orthorhombic As4Cd2SiSn (space group Fmm2, orthorhombic) / PET-OMAD-S (machine-learned potential) / cell volume V 826.7 Å³ / number of formula units Z 4
rhombohedral cerium cobalt hydride (CeCoH6) (space group R-3m, rhombohedral) / r²SCAN / cell volume V (hexagonal axes) 195.1 Å³ / number of atoms in the cell 24
tetragonal gallium aluminum phosphide (GaAlP2) (space group P-4m2, tetragonal) / GFN1-xTB (tight binding) / cell volume (4 atoms) 87.69 Å³
tetragonal Ni3Ga intermetallic (space group I4/mmm, tetragonal) / r²SCAN / unit cell volume (8 atoms) 88.72 Å³
SrPdGa2Si (space group C2) / r²SCAN / unit cell volume (10 atoms) 193.7 Å³
trigonal AgAu6Mg5 intermetallic (space group P3m1, trigonal) / GGA-PBEsol / unit cell volume 216.6 Å³ / number of atoms in the cell 12
double perovskite Ba2MnO6Re / r²SCAN+U / unit cell volume 548.0 Å³ / number of formula units Z 4
WN (space group P63/mmc) / GGA-PBE / unit cell volume (8 atoms) 81.73 Å³
trigonal SeTe3W2 (space group P3m1, trigonal) / rev-vdW-DF2 / conventional cell volume (6 atoms) 150.3 Å³
cubic calcium iron oxide (Ca3FeO) (space group Pm-3m, cubic) / r²SCAN-L / cell volume (Z = 1) 109.1 Å³
tetragonal SSe3Te4Zn8 (space group I-4m2, tetragonal) / PET-OMAD-S (machine-learned potential) / unit cell volume (32 atoms) 790.0 Å³ / volume per atom 24.69 Å³
KCaScBr6 (space group P-31c) / r²SCAN+rVV10 / unit-cell volume (Z = 2) 606.8 Å³
KIrAs (space group P4/nmm) / rev-vdW-DF2 / volume of the unit cell (Z = 2) 165.2 Å³
tetragonal lead selenide (PbSe2) (space group I4/mcm, tetragonal) / r²SCAN+rVV10 / cell volume 321.0 Å³ / number of formula units Z 4
orthorhombic MgTiCdGa intermetallic (space group Pmmm, orthorhombic) / DFT-LDA / volume of the unit cell (Z = 1) 67.59 Å³ / volume per atom 16.90 Å³
Li2B4O7 (space group I41cd) / MS2 / unit cell volume (Z = 8) 939.1 Å³
orthorhombic niobium tantalum vanadium silicide (NbTaV2Si4) (space group Pmmm, orthorhombic) / GGA-PBEsol / volume of the unit cell 113.2 Å³ / number of formula units Z 1
monoclinic La2NaSSe3Tl (space group Pm, monoclinic) / PET-MAD-S 1.6 (machine-learned potential) / unit cell volume (Z = 1) 240.0 Å³ / volume per atom 30.00 Å³
monoclinic AsCd3HgP3Sb4 (space group Cm, monoclinic) / GGA-PBEsol / volume of the unit cell (24 atoms) 554.8 Å³
Ag10Te4SeS (space group C2) / r²SCAN / unit cell volume (32 atoms) 825.4 Å³
cubic thallium lead iodide (Tl6PbI8) (space group Fm-3m, cubic) / r²SCAN+rVV10 / unit cell volume 2668 Å³ / number of formula units Z 4
Sr2La2O5 (space group C2/c) / r²SCAN / volume of the unit cell (Z = 4) 629.6 Å³
monoclinic F2OSe (space group P2_1/m, monoclinic) / r²SCAN+D3(BJ) (remark: doubtful: two programs disagree under rev-vdW-DF2) / cell volume (Z = 2) 122.2 Å³
Zn3InBiSe6 (space group R3) / SevenNet-0 (machine-learned potential) / unit cell volume (hexagonal axes, Z = 3) 923.0 Å³
monoclinic K2S3Te (space group Cc, monoclinic) / r²SCAN / conventional cell volume 757.7 Å³ / number of atoms in the cell 24
hexagonal N2SiZn (space group P-6m2, hexagonal) / PBE+D3(BJ) / volume of the unit cell 46.11 Å³ / number of formula units Z 1
tetragonal hafnium copper germanide (Hf2CuGe2) (space group P4/mbm, tetragonal) / r²SCAN / unit cell volume 169.5 Å³ / number of atoms in the cell 10
rhombohedral Pd2Ni3 intermetallic (space group R-3m, rhombohedral) / GGA-PBEsol / volume of the unit cell (hexagonal axes, 15 atoms) 184.2 Å³
orthorhombic AgClHgS (space group Pmma, orthorhombic) / BEEF-vdW / conventional cell volume 448.5 Å³ / number of formula units Z 4 / volume per atom 28.03 Å³
Fe2CoNi5 (space group P2/m) / GGA-PBEsol / conventional cell volume 84.74 Å³ / number of formula units Z 1
Zn3Al2S5Se (space group R3) / PET-OMat-S (machine-learned potential) / volume of the unit cell (hexagonal axes, 33 atoms) 720.2 Å³
orthorhombic niobium hafnium silicide (Nb2HfSi6) (space group C222, orthorhombic) / GGA-PBEsol / unit-cell volume (Z = 2) 266.6 Å³